DFT results

According to r2SCAN, Ca4Al6O12Te in I-43m has a cell volume of 767.7 Å³ and a number of formula units Z of 2.

At the rev-vdW-DF2 level, HgCr2S4 in Fd-3m shows a cell volume (Z = 8) of 1083 Å³.

According to r2SCAN, the cesium aluminum titanium oxide CsAlTiO4 in Imm2 has a cell volume (28 atoms) of 515.2 Å³.

According to OFR2, the barium magnesium silicide BaMgSi3 in I-4m2 has a cell volume of 219.5 Å³ and a number of formula units Z of 2.

At the AM05 level, CsCl-type TiCo (remark: doubtful) shows a cell volume (2 atoms) of 25.12 Å³.

At the PBEsol level, K2HSBr in P21/m shows a cell volume of 274.8 Å³ and a number of formula units Z of 2.

According to BEEF-vdW, Cs2Sr2STe2 in C2/m has a cell volume of 685.4 Å³ and a number of formula units Z of 2.

At the r2SCAN level, NaGeAs in P6_3mc shows a cell volume (6 atoms) of 140.0 Å³.

According to r2SCAN, the lead zirconium rhenium oxide Pb15Zr16ReO48 in Cm has a cell volume of 2318 Å³ and a number of atoms in the cell of 160.

At the r2SCAN level, Li3Tl intermetallic in Fm-3m shows a cell volume (Z = 4) of 292.8 Å³ and a volume per atom of 18.30 Å³.

According to HSE06, the potassium nickel chloride KNiCl3 in Pm-3m (remark: not the ground state; doubtful) has a cell volume (Z = 1) of 105.8 Å³.

At the r2SCAN level, D022 TiAl3 in I4/mmm shows a cell volume (8 atoms) of 125.0 Å³ and a volume per atom of 15.63 Å³.

At the r2SCAN level, the strontium palladium arsenide Sr3Pd2As2 in Imm2 shows a cell volume (14 atoms) of 366.9 Å³ and a volume per atom of 26.21 Å³.

According to MACE-MPA-0 (machine-learned potential), GeSi8C in Imm2 has a cell volume (Z = 2) of 367.1 Å³.

According to PBE+D3(BJ), GaAlB2N4 in Pmm2 has a cell volume of 78.49 Å³, a number of formula units Z of 1 and a volume per atom of 9.811 Å³.

According to SCAN+rVV10, the gold silver antimonide Au5AgSb in P4/mmm has a cell volume (7 atoms) of 132.9 Å³ and a volume per atom of 18.99 Å³.